Computed values

According to r2SCAN with HSE06 band edges, O vacancy in Bi4V2O11 in Cm (site 2a at 0.92 0 0.75, in the growth that favours it most) (remark: further charges may be stable; The perfect crystal gains by a distortion that a defect or a carrier set off in another calculation, so it is probably unstable at 0 K, and these numbers are for the undistorted form) has a formation energy with the Fermi level at midgap of -0.75 eV.
According to r2SCAN with HSE06 band edges, a Mgᵢ center in Mg₄Nb₂O₉ in No. 165 (Δμ at the growth limit of lowest defect ΔH_f) (remark: further charges may be stable) has a formation energy with the Fermi level at midgap of -0.59 eV.
According to r2SCAN with HSE06 band edges, a Fᵢ center in diamond (C) (Δμ at the growth limit of lowest defect ΔH_f) has a formation energy with the Fermi level at midgap of 13.24 eV.
At the r2SCAN with HSE06 band edges level, a Sm_Sr center in Li₄SrP₂ in No. 166 (Δμ at the growth limit of lowest defect ΔH_f) shows a formation energy with the Fermi level at midgap of -0.13 eV.
At the r2SCAN with HSE06 band edges level, a Hᵢ center in gamma-Ba₄Ta₂O₉ in No. 176 (Δμ at the growth limit of lowest defect ΔH_f) shows a formation energy with the Fermi level at midgap of 0.95 eV.
According to r2SCAN with HSE06 band edges, a F_S center in Dy₂OS₂ in No. 14 (Wyckoff position 4e (0.18, 0.63, 0.58), at the chemical potential limit most favorable to the defect) has a formation energy with the Fermi level at midgap of 0.22 eV.
At the r2SCAN with HSE06 band edges level, a Sb_Te center in Ba₃Te₂O₉ in No. 194 (Δμ at the growth limit of lowest defect ΔH_f) shows a formation energy with the Fermi level at midgap of 0.88 eV.
According to r2SCAN+rVV10 with HSE06 band edges, a C_Sb center in K₆Na₃GaSb₄ in No. 194 (6h position, fractional coordinates 0.48, 0.96, 0.25, optimal growth conditions for forming this defect) has a formation energy with the Fermi level at midgap of 4.03 eV.
According to r2SCAN+rVV10 with HSE06 band edges, an O_Cl center in InSb₂S₄Cl in No. 12 (Δμ at the growth limit of lowest defect ΔH_f) has a formation energy with the Fermi level at midgap of 0.82 eV.
At the r2SCAN with HSE06 band edges level, a Sr_Rb center in RbHfF₅ in No. 64 (Δμ at the growth limit of lowest defect ΔH_f) (remark: further charges may be stable) shows a formation energy with the Fermi level at midgap of -1.43 eV.
At the r2SCAN with HSE06 band edges level, a N_O center in MgPt₃O₆ in No. 65 (lattice site 8p, (x, y, z) = (0.21, 0.37, 0), equilibrated with the compound's predicted decomposition products) shows a formation energy with the Fermi level at midgap of 2.09 eV.
According to r2SCAN+rVV10 with HSE06 band edges, a N_As center in Ba₂GeAs₂ in No. 14 (Wyckoff position 4e (0.24, 0.6, 0.66), at the chemical potential limit most favorable to the defect) has a formation energy with the Fermi level at midgap of 1.52 eV.
According to r2SCAN with HSE06 band edges, Li on Mg's site in Mg4ZnO5 in C2/m (site 4i at 0.2 0 0.8, in the growth that favours it most) (remark: further charges may be stable) has a formation energy with the Fermi level at midgap of -0.51 eV.
According to r2SCAN with HSE06 band edges, Ca vacancy in Ca4MgSi2N6 in Fddd (site 16g at 0.12 0.12 0.47, in the growth that favours it most) (remark: further charges may be stable) has a formation energy with the Fermi level at midgap of 1.85 eV.
At the r2SCAN with HSE06 band edges level, a V_Bi center in LuBiO₃ in No. 62 (Δμ at the growth limit of lowest defect ΔH_f) (remark: further charges may be stable; From another starting structure this defect rearranged the whole cell, so a lower form exists, its energies are upper limits, and its levels may be wrong) shows a formation energy with the Fermi level at midgap of 0.02 eV.
At the r2SCAN with HSE06 band edges level, a Cl_O center in Ag₂SO₃ in No. 14 (Wyckoff position 4e (0.31, 0.69, 0.47), at the chemical potential limit most favorable to the defect) (remark: further charges may be stable) shows a formation energy with the Fermi level at midgap of 1.60 eV.
At the r2SCAN+rVV10 with HSE06 band edges level, As vacancy in luzonite-type In3GaAs4 in P-43m (in the growth that favours it most) shows a formation energy with the Fermi level at midgap of 1.89 eV.
At the r2SCAN+rVV10 with HSE06 band edges level, a V_Ge center in Hg₂GeO₄ in No. 70 (at the chemical potentials of the host's decomposition phases) (remark: further charges may be stable) shows a formation energy with the Fermi level at midgap of 4.57 eV.
According to r2SCAN+rVV10 with HSE06 band edges, a V_Se center in Ba₂SeS in No. 166 (Δμ at the growth limit of lowest defect ΔH_f) (remark: further charges may be stable) has a formation energy with the Fermi level at midgap of -1.26 eV.
According to r2SCAN with HSE06 band edges, a V_S center in Mg₃SeS₂ in No. 71 (Δμ at the growth limit of lowest defect ΔH_f) (remark: further charges may be stable) has a formation energy with the Fermi level at midgap of 0.44 eV.
According to r2SCAN with HSE06 band edges, a Hᵢ center in Er₂HfS₅ in No. 62 (Δμ at the growth limit of lowest defect ΔH_f) has a formation energy with the Fermi level at midgap of 1.36 eV.
According to r2SCAN with HSE06 band edges, Li on Sr's site in SrSnSi3O9 in P-6c2 (in the growth that favours it most) (remark: further charges may be stable) has a formation energy with the Fermi level at midgap of 1.31 eV.
According to r2SCAN with HSE06 band edges, a Cl_O center in orthorhombic LaLuO₃ (Wyckoff 4c, x = 0.45, y = 0.25, z = 0.62, in the chemical potential limit that most favors the defect) has a formation energy with the Fermi level at midgap of 1.12 eV.
According to r2SCAN+rVV10 with HSE06 band edges, a Sb_Te center in MoTe₂ in No. 187 (Wyck. 2h, x/a = 1/3, y/b = 2/3, z/c = 0.08, growth limit with the lowest defect E_f) (remark: further charges may be stable) has a formation energy with the Fermi level at midgap of 0.65 eV.